Computed values

At the r2SCAN+U shifted to the HSE06 gap level, YMnGaO₅ [Pbam, orthorhombic] shows a direct absorption onset at α = 1 μm⁻¹ of 3.77 eV, a computed absorption onset relative to the band gap of 0.39 eV, a direct absorption onset at α = 10 μm⁻¹ of 4.16 eV, a 589 nm absorption coefficient due to k-conserving transitions of 0.00 per μm and a limiting efficiency of a 0.5-micrometre-thick solar cell based on the direct absorption spectrum of 0.3 %.

At the r2SCAN+U+rVV10 shifted to the HSE06 gap level, Mg₂MnBr₆ [P-31m, trigonal] shows a direct absorption onset at α = 1 μm⁻¹ of 5.22 eV, a computed absorption onset relative to the band gap of 0.21 eV, a direct absorption onset at α = 10 μm⁻¹ of 5.75 eV, a 589 nm absorption coefficient due to k-conserving transitions of 0.00 per μm and a limiting efficiency of a 0.5-micrometre-thick solar cell based on the direct absorption spectrum of 0.0 %.

At the r2SCAN shifted to the HSE06 gap level, K₂AuOH [P2₁/m, monoclinic] shows a direct absorption onset at α = 1 μm⁻¹ of 3.16 eV, a computed absorption onset relative to the band gap of 0.43 eV, a direct absorption onset at α = 10 μm⁻¹ of 3.19 eV, a 589 nm absorption coefficient due to k-conserving transitions of 0.00 per μm and a limiting efficiency of a 0.5-micrometre-thick solar cell based on the direct absorption spectrum of 2.6 %.

At the r2SCAN shifted to the HSE06 gap level, MnSc₂NpO₈ [Cmmm, orthorhombic] shows a direct absorption onset at α = 1 μm⁻¹ of 3.14 eV, a computed absorption onset relative to the band gap of 0.52 eV, a direct absorption onset at α = 10 μm⁻¹ of 3.73 eV, a 589 nm absorption coefficient due to k-conserving transitions of 0.00 per μm and a limiting efficiency of a 0.5-micrometre-thick solar cell based on the direct absorption spectrum of 3.1 %.

According to r2SCAN shifted to the HSE06 gap, ordered Rb₁.₅K₀.₅AuH₃ [P-3m1, trigonal] has a direct absorption onset at α = 1 μm⁻¹ of 3.18 eV, a computed absorption onset relative to the band gap of 0.34 eV, a direct absorption onset at α = 10 μm⁻¹ of 3.49 eV, a 589 nm absorption coefficient due to k-conserving transitions of 0.00 per μm and a limiting efficiency of a 0.5-micrometre-thick solar cell based on the direct absorption spectrum of 3.1 %.

According to r2SCAN shifted to the HSE06 gap, Hg₂Zn₂O₂(SeO₄)₂·H₂O [Pbcm, orthorhombic] has a direct absorption onset at α = 1 μm⁻¹ of 4.24 eV, a computed absorption onset relative to the band gap of 0.87 eV, a direct absorption onset at α = 10 μm⁻¹ of 5.16 eV, a 589 nm absorption coefficient due to k-conserving transitions of 0.00 per μm and a limiting efficiency of a 0.5-micrometre-thick solar cell based on the direct absorption spectrum of 0.1 %.

According to r2SCAN shifted to the HSE06 gap, SrRhF₅ [C2/c, monoclinic] has a direct absorption onset at α = 1 μm⁻¹ of 3.57 eV, a computed absorption onset relative to the band gap of 0.61 eV, a direct absorption onset at α = 10 μm⁻¹ of 3.67 eV, a 589 nm absorption coefficient due to k-conserving transitions of 0.00 per μm and a limiting efficiency of a 0.5-micrometre-thick solar cell based on the direct absorption spectrum of 1.0 %.

At the r2SCAN+rVV10 shifted to the HSE06 gap level, Sr₃MgBr₈ [C222, orthorhombic] shows a direct absorption onset at α = 1 μm⁻¹ of 5.79 eV, a computed absorption onset relative to the band gap of 0.18 eV, a direct absorption onset at α = 10 μm⁻¹ of 6.25 eV, a 589 nm absorption coefficient due to k-conserving transitions of 0.00 per μm and a limiting efficiency of a 0.5-micrometre-thick solar cell based on the direct absorption spectrum of 0.0 %.